compound; symmetry; functional; remark; result
FeRhIr6; P4/mmm; DFT (r2SCAN); -; total spin moment 0.00 μB/formula unit
trigonal ZrAsF; P-3m1; r2SCAN+rVV10; -; total spin moment 0.00 μB per formula unit
CaFe2O4-type Dy2BaO4; -; PBE0; 4f moments left out; magnetic moment 0.00 μB/formula unit
trigonal calcium bismuth selenide Ca2Bi2Se5; P-3m1; DFT (r2SCAN); -; magnetic moment 0.00 μB/formula unit
monoclinic PdAg2P2O7; C2/c; r2SCAN+rVV10; -; total spin moment per formula unit 0.00 μB
tetragonal ZrCuTeO6; P4_2nm; hybrid DFT (HSE06); another spin order may be lower; net magnetic moment 1.00 μB per formula unit
orthorhombic actinium nickel carbide AcNiC2; Amm2; DFT (PBEsol); -; net magnetic moment 0.00 μB per formula unit
trigonal HfCsIO6; P312; r2SCAN+rVV10; -; magnetic moment per formula unit 0.00 μB
orthorhombic lithium calcium germanide Li2CaGe; Pnnm; hybrid DFT (HSE06); -; magnetic moment 0.00 μB per formula unit
tetragonal zinc selenide ZnSe2; P-42_1m; r2SCAN+D4; -; net magnetic moment 0.00 μB/formula unit
monoclinic calcium ruthenium oxide Ca2RuO4; P2_1/c; DFT (r2SCAN); -; magnetic moment 2.00 μB per formula unit
trigonal intermetallic RhPt2Ni; P3m1; LAK; another spin order may be lower; magnetic moment 3.14 μB per formula unit
orthorhombic lead bismuth oxide PbBi2O4; Cmcm; optB86b-vdW; -; total magnetic moment 0.00 μB/formula unit
orthorhombic lithium yttrium oxide LiY2O3; Cmmm; DFT (r2SCAN); -; magnetic moment 0.00 μB per formula unit
Li2AgF4; P21/c; DFT (r2SCAN); -; total spin moment 0.00 μB per formula unit
trigonal titanium tin carbide Ti6Sn2C; P-3m1; DFT (r2SCAN); -; magnetic moment 0.00 μB per formula unit
tetragonal intermetallic Fe2PtMnNi4; P4/mmm; DFT (PBEsol); another spin order may be lower; magnetic moment per formula unit 11.11 μB
monoclinic TiSeI; P2_1/c; r2SCAN+rVV10; the magnetic order is undecided; net magnetic moment 1.00 μB per formula unit
hexagonal chromium rhodium arsenide CrRhAs; P-62m; AM05; not the ground state; magnetic moment 3.52 μB/formula unit
hexagonal thorium indium carbide Th3InC2; P6_3/mmc; DFT (r2SCAN); -; magnetic moment per formula unit 0.00 μB
orthorhombic gadolinium molybdenum oxide Gd4Mo4O11; Pbam; r2SCAN+U; -; total spin moment per formula unit 0.00 μB
cubic CoSe2; Pa-3; revTPSS; -; total spin moment per formula unit 0.87 μB
α-W2YbKO8; -; DFT-LDA; -; total spin moment 1.00 μB per formula unit
beta-U3O8; -; DFT (r2SCAN); other calculations of this phase find no net moment; magnetic moment per formula unit 2.00 μB